{"formula": "cubic Ta3PtGe2C", "sg": "Fd-3m", "xc": "r2SCAN meta-GGA", "net magnetic moment [μB/formula unit]": 0.00}